With HSE06, we obtain for a pair made of a W-for-Hf substitution and a S-for-O substitution in monoclinic hafnium oxide (remark: some electrons of S_O–W_Hf(-3) may be the host's own; a level of S_O–W_Hf may be missing) a metastable transition level above valence band (-2/-3) of 5.31 eV and a metastable transition level below conduction band (-2/-3) of 0.38 eV.
With r²SCAN, we obtain for an O-for-N substitution in β-silicon nitride (remark: the host may rearrange around O_N(-3); some electrons of O_N(-3) may be the host's own) a metastable transition level above valence band (-2/-3) of 3.74 eV.
Calculations on a pair made of a F interstitial defect and a F interstitial defect in low quartz (silica) with r²SCAN (remark: the host may rearrange around F_i–F_i(0)) yield a metastable transition level above valence band (0/-1) of 2.40 eV.